First-principles data

orthorhombic Cd4Se3S [Pmn2_1], N substituting for S, in the growth that favours it most by r2SCAN+rVV10 with HSE06 band edges (remark: further charges may be stable) -> formation energy with the Fermi level at midgap 2.86 eV
CuHg2AlS4 [I-4], S vacancy, in the growth that favours it most by r2SCAN with HSE06 band edges (remark: further charges may be stable) -> formation energy with the Fermi level at midgap 1.55 eV
triclinic BaP8 [P-1], N substituting for P, site 2i at 0.1 0.38 0.67, in the growth that favours it most by r2SCAN with HSE06 band edges -> formation energy with the Fermi level at midgap 1.17 eV
orthorhombic LiInSe2, Se-on-In antisite defect, in the growth that favours it most by r2SCAN+rVV10 with HSE06 band edges -> formation energy with the Fermi level at midgap 1.61 eV
cubic CaIn2O4 [Fd-3m], H in an interstitial position, in the growth that favours it most by r2SCAN with HSE06 band edges -> formation energy with the Fermi level at midgap 0.33 eV
rhombohedral SbSiTe3 [R-3], N substituting for Te, in the growth that favours it most by r2SCAN+rVV10 with HSE06 band edges -> formation energy with the Fermi level at midgap 2.76 eV
monoclinic ReI3 [P2_1/m], O substituting for I, site 2e at 0.46 0.25 0.56, in equilibrium with the phases into which the crystal would decompose by r2SCAN+rVV10 with HSE06 band edges -> formation energy with the Fermi level at midgap 1.37 eV
monoclinic Cu2Al2TeSe3 [C2], N substituting for Se, site 2b at 0 0.76 0.5, in the growth that favours it most by r2SCAN with HSE06 band edges -> formation energy with the Fermi level at midgap 1.93 eV
zircon-type BiVO4, Sn substituting for Bi, in the growth that favours it most by r2SCAN with HSE06 band edges -> formation energy with the Fermi level at midgap 1.14 eV
tetragonal Be2SeS [I-42d], N substituting for Se, in the growth that favours it most by r2SCAN with HSE06 band edges -> formation energy with the Fermi level at midgap 1.12 eV
orthorhombic Li2PdO2 [Immm], Li-on-Pd antisite defect, in the growth that favours it most by r2SCAN with HSE06 band edges (remark: further charges may be stable) -> formation energy with the Fermi level at midgap -0.11 eV
C9H7NO4Zn [C2/c], C vacancy, site 8f at 0.22 0.28 0.77, in equilibrium with the phases into which the crystal would decompose by r2SCAN+rVV10 with HSE06 band edges (remark: further charges may be stable) -> formation energy with the Fermi level at midgap 0.80 eV
monoclinic Mg2CdTe3 [Cc], missing Te atom, site 4a at 0.37 0.09 0.12, in the growth that favours it most by r2SCAN+rVV10 with HSE06 band edges (remark: further charges may be stable) -> formation energy with the Fermi level at midgap 2.19 eV
La3CuGeS7 [P63], Mg on Cu's site, in the growth that favours it most by r2SCAN with HSE06 band edges -> formation energy with the Fermi level at midgap 0.54 eV
tetragonal CuMg2GaSe4 [I-42m], Ga-on-Mg antisite defect, in the growth that favours it most by r2SCAN with HSE06 band edges (remark: further charges may be stable) -> formation energy with the Fermi level at midgap 0.08 eV
luzonite-type Ga3AlAs4, Al-on-Ga antisite defect, in the growth that favours it most by r2SCAN with HSE06 band edges -> formation energy with the Fermi level at midgap 0.02 eV
galena (PbS) [Fm-3m], interstitial Cr, in the growth that favours it most by r2SCAN+rVV10 with HSE06 band edges (remark: further charges may be stable) -> formation energy with the Fermi level at midgap 1.68 eV
LaHPo [P-6m2], interstitial H, in the growth that favours it most by r2SCAN with HSE06 band edges -> formation energy with the Fermi level at midgap 1.19 eV
Ca2BiGaO6 [P21/c], Li on Ca's site, in equilibrium with the phases into which the crystal would decompose by r2SCAN with HSE06 band edges (remark: further charges may be stable) -> formation energy with the Fermi level at midgap 1.97 eV
monoclinic Na2Ca3B5O8(SO4)2(OH)2Cl [C2/c], missing Cl atom, in the growth that favours it most by r2SCAN with HSE06 band edges -> formation energy with the Fermi level at midgap 1.17 eV
tetragonal CuZn2GaS4 [I-42m], missing Zn atom, in the growth that favours it most by r2SCAN with HSE06 band edges (remark: further charges may be stable) -> formation energy with the Fermi level at midgap 0.46 eV
orthorhombic Au2O3 [Fdd2], Fe substituting for Au, in equilibrium with the phases into which the crystal would decompose by r2SCAN with HSE06 band edges -> formation energy with the Fermi level at midgap 1.19 eV
cubic Li2Mg2P3O9N [P2_13], H in an interstitial position, in the growth that favours it most by r2SCAN with HSE06 band edges -> formation energy with the Fermi level at midgap 1.69 eV
2H-CuScO2 [P6_3/mmc], Cu-on-Sc antisite defect, in the growth that favours it most by r2SCAN with HSE06 band edges -> formation energy with the Fermi level at midgap 0.05 eV
triclinic C28H20Br2HgN8O2 [P-1], missing Br atom, in equilibrium with the phases into which the crystal would decompose by r2SCAN+rVV10 with HSE06 band edges (remark: further charges may be stable) -> formation energy with the Fermi level at midgap 0.39 eV
Mg2HgS3 [Fdd2], Pm on Hg's site, in the growth that favours it most by r2SCAN with HSE06 band edges (remark: further charges may be stable) -> formation energy with the Fermi level at midgap 0.90 eV
monoclinic BiInTeS2 [P2_1/m], missing Bi atom, in the growth that favours it most by r2SCAN+rVV10 with HSE06 band edges (remark: further charges may be stable) -> formation energy with the Fermi level at midgap 1.15 eV
orthorhombic HgZnSe2 [Pna2_1], Zn-on-Hg antisite defect, in the growth that favours it most by r2SCAN+rVV10 with HSE06 band edges -> formation energy with the Fermi level at midgap 0.04 eV
KTlO2 [R-3m], K on Tl's site, in the growth that favours it most by r2SCAN with HSE06 band edges (remark: further charges may be stable) -> formation energy with the Fermi level at midgap 2.93 eV
tetragonal InGaN2 [I-42d], In-on-Ga antisite defect, in equilibrium with the phases into which the crystal would decompose by r2SCAN with HSE06 band edges -> formation energy with the Fermi level at midgap 0.26 eV
cubic CdS [F-43m], Y substituting for Cd, in the growth that favours it most by r2SCAN with HSE06 band edges (remark: further charges may be stable) -> formation energy with the Fermi level at midgap 0.10 eV
triclinic Ba8Al10O5(BO3)12 [P-1], missing B atom, site 2i at 0.07 0.43 0.33, in the growth that favours it most by r2SCAN with HSE06 band edges (remark: further charges may be stable) -> formation energy with the Fermi level at midgap 3.77 eV